Calculated properties

We ran r2SCAN with HSE06 band edges on a H interstitial defect (Hᵢ) in tetragonal TaSmNaKO₅ [P4/nmm, No. 129] (in the growth environment that most promotes this defect) and found that its defect formation energy at the valence band maximum (q = +1) is -1.69 eV and its defect formation energy at the valence band maximum (q = -1) is 4.75 eV.
We ran r2SCAN with HSE06 band edges on a Li interstitial defect (Liᵢ) in cubic scandium oxide [Ia3̄, No. 206] (in the growth environment that most promotes this defect) (remark: further charges may be stable) and found that its defect formation energy at the valence band maximum (q = +1) is -3.40 eV.
We ran r2SCAN with HSE06 band edges on B substituting for Si (BSi) in sillimanite (Al₂SiO₅) (in the growth environment that most promotes this defect) (remark: further charges may be stable) and found that its defect formation energy at the valence band maximum (q = 0) is 2.45 eV and its defect formation energy at the valence band maximum (q = -1) is 4.25 eV.
We ran r2SCAN with HSE06 band edges on O vacancy in BaCa(CO3)2 [P321] (site 6g at 0.19 0.51 0.64, in the growth that favours it most) (remark: further charges may be stable) and found that its defect formation energy at the valence band maximum (q = +2) is -2.02 eV, its defect formation energy at the valence band maximum (q = +1) is -0.40 eV and its defect formation energy at the valence band maximum (q = 0) is 1.96 eV.